Formula  Symmetry  Method  Result
hexagonal tungsten monophosphide  P-6m2  r²SCAN  conventional cell volume (Z = 1) 29.00 Å³
InGaAlAs3  P3m1  GFN1-xTB (tight binding)  conventional cell volume (Z = 1) 143.1 Å³; volume per atom 23.85 Å³